- Sn5AsTe4 in I4: r²SCAN+rVV10 formation energy relative to the convex hull 26 meV per atom, cohesive energy 3.26 eV per atom, D(EF) 0.35 per eV per atom, band value of the electronic specific heat coefficient 8.3 mJ/(mol K²), theoretical density 6.54 g/cm³, SOC-corrected formation energy -0.210 eV per atom